DFT results

| crystal | space group | case | functional | remark | result |
|---|---|---|---|---|---|
| Ag3AsO4 | P-43n | Cd substituting for Ag, 1 in 12 | DFT (LDA) | - | electronic density of states near the Fermi level (within about 0.4 eV) 0.051 states/eV per atom |
| fluorite-type PtSn2 | Fm-3m | Pb substituting for Pt, 1 in 8 | DFT-HSE06 | doubtful | electronic density of states near the Fermi level (within about 0.4 eV) 0.435 states/eV per atom |
| CuSbSnS4 | No. 74 | H_i^{×} center, 28-atom cell | DFT-HSE06 | - | electronic density of states near the Fermi level (within about 0.4 eV) 0.125 states/eV per atom |
| ZrRuSi (zirconium ruthenium silicide) | No. 11 | - | r2SCAN+SOC | - | electronic density of states near the Fermi level (within about 0.4 eV) 0.554 states/eV per atom |
| MnPdNiGa | I-4m2 | - | DFT (LDA) | - | electronic density of states near the Fermi level (within about 0.4 eV) 0.590 states/eV per atom; electron spin polarization in an energy window around E_F -24.06 %; highest spin magnetic moment among all atomic sites 3.372 μB |
| 2H-TaS2 | P63/mmc | - | DFT (LDA) | - | electronic density of states near the Fermi level (within about 0.4 eV) 0.628 states/eV per atom |
| Ti2WMoS8 | Pmm2 | neutral Mo-on-Ti antisite (site 1 of 2), 24-atom cell | HSEsol | - | electronic density of states near the Fermi level (within about 0.4 eV) 0.351 states/eV per atom |
| InBSb2 | No. 156 | - | optB88-vdW | - | electronic density of states near the Fermi level (within about 0.4 eV) 0.261 states/eV per atom |
| A15 Mo3Si | Pm-3n | - | mBEEF | doubtful: the average over energy may be far from the value at the Fermi level itself, and can even change the other way | electronic density of states near the Fermi level (within about 0.4 eV) 0.471 states/eV per atom |
| Mn-Co-Ru-Sn compound MnCoRuSn | No. 47 | - | AM05 | - | electronic density of states near the Fermi level (within about 0.4 eV) 0.711 states/eV per atom; electron spin polarization in an energy window around E_F 36.58 %; highest spin magnetic moment among all atomic sites 3.301 μB |
| Fe-Co-Pt compound Fe2CoPt | No. 139 | - | DFT-PBEsol | - | electronic density of states near the Fermi level (within about 0.4 eV) 1.187 states/eV per atom; electron spin polarization in an energy window around E_F -23.34 %; highest spin magnetic moment among all atomic sites 2.631 μB |
| La3Te4 | I-43d | -1% uniaxial strain along [110] | optB88-vdW | - | electronic density of states near the Fermi level (within about 0.4 eV) 0.864 states/eV per atom |
| Ca5NbO6 (calcium niobium oxide) | No. 12 | - | optB86b-vdW | - | electronic density of states near the Fermi level (within about 0.4 eV) 0.482 states/eV per atom |
| Pt2CoPdNi4Si4 | Amm2 | - | HSEsol | - | electronic density of states near the Fermi level (within about 0.4 eV) 0.211 states/eV per atom |
| Mg2Ir2Si (magnesium iridium silicide) | No. 12 | Au_Ir center, 1 in 12 | r2SCAN+SOC | - | electronic density of states near the Fermi level (within about 0.4 eV) 0.358 states/eV per atom |
| Pt2Bi3Te (platinum bismuth telluride) | No. 147 | Pb_Pt center (next to 6 Bi), 1 in 12 | r2SCAN+SOC | - | electronic density of states near the Fermi level (within about 0.4 eV) 0.422 states/eV per atom |
| Pt-Pd-Au compound PtPd6Au | No. 123 | Cu_Pt center, 1 in 4 | HSEsol | - | electronic density of states near the Fermi level (within about 0.4 eV) 1.029 states/eV per atom |
| Ca2CrP3 (calcium chromium phosphide) | No. 2 | -2% biaxial strain in the (001) plane | DFT-PBEsol | - | electronic density of states near the Fermi level (within about 0.4 eV) 0.488 states/eV per atom; E_strain 4.064 meV/atom; average in-plane stress (σ_xx + σ_yy)/2 (tensile > 0) -1.726 GPa |
| Mg-Ni-Ga compound MgNi2Ga | No. 221 | - | r2SCAN+rVV10 | - | electronic density of states near the Fermi level (within about 0.4 eV) 0.527 states/eV per atom |
| Sc4FeTe | C2/c | - | DFT-PBEsol | - | electronic density of states near the Fermi level (within about 0.4 eV) 0.944 states/eV per atom |
| MnB (manganese boride) | No. 141 | - | optB88-vdW | - | electronic density of states near the Fermi level (within about 0.4 eV) 0.759 states/eV per atom; electron spin polarization in an energy window around E_F 25.23 %; highest spin magnetic moment among all atomic sites 1.494 μB |
| CoScBC | No. 6 | Pm order with 100% unlike pairs | DFT-r2SCAN | - | electronic density of states near the Fermi level (within about 0.4 eV) 0.573 states/eV per atom; energy relative to the Pmm2 ordering -47.67 meV/atom |
| CuCo2Al3 | I4/mmm | - | DFT-PBEsol | - | electronic density of states near the Fermi level (within about 0.4 eV) 0.506 states/eV per atom; Voigt–Reuss–Hill shear modulus 87.56 GPa; E_VRH 224.5 GPa; elastic stiffness coefficient c11 318.6 GPa; elastic stiffness coefficient c12 63.12 GPa; elastic stiffness coefficient c13 137.3 GPa |
| Fe-Ir-Pd-Ni compound Fe3Ir2PdNi6 | No. 25 | -2.4% biaxial strain in the (001) plane | DFT-r2SCAN | - | electronic density of states near the Fermi level (within about 0.4 eV) 0.695 states/eV per atom; electron spin polarization in an energy window around E_F -28.37 %; highest spin magnetic moment among all atomic sites 3.189 μB |
| Nb4ZnSnC2 (niobium zinc tin carbide) | No. 187 | - | DFT-HSE06 | - | electronic density of states near the Fermi level (within about 0.4 eV) 0.384 states/eV per atom |
| TaW3Se8 | Imm2 | +1.5% uniaxial strain along [100], other dimensions held | GFN1-xTB (tight binding) | - | electronic density of states near the Fermi level (within about 0.4 eV) 0.346 states/eV per atom; E_strain 2.212 meV/atom; stress along the uniaxial loading direction (positive for tension) 2.470 GPa |
| TiMnIrRu | P4/nmm | - | HSE03 | - | electronic density of states near the Fermi level (within about 0.4 eV) 0.431 states/eV per atom; electron spin polarization in an energy window around E_F 53.07 %; highest spin magnetic moment among all atomic sites 4.173 μB |
| Ba-Zn-Ag-In compound Ba6Zn2AgIn3 | No. 71 | - | r2SCAN+SOC | - | electronic density of states near the Fermi level (within about 0.4 eV) 0.783 states/eV per atom |
| Sb2AsTe | C2/m | - | r2SCAN+SOC | - | electronic density of states near the Fermi level (within about 0.4 eV) 0.543 states/eV per atom |
| Ru2Cl5I | No. 38 | - | DFT-HSE06 | doubtful: the result may owe much to the strain of another method's geometry | electronic density of states near the Fermi level (within about 0.4 eV) 0.408 states/eV per atom |
| L12 SnNi3 | - | Lu_Sn center, 1 in 8 | optB88-vdW | - | electronic density of states near the Fermi level (within about 0.4 eV) 0.866 states/eV per atom |
| L12 Al3Sc | - | - | DFT (LDA) | - | electronic density of states near the Fermi level (within about 0.4 eV) 0.319 states/eV per atom |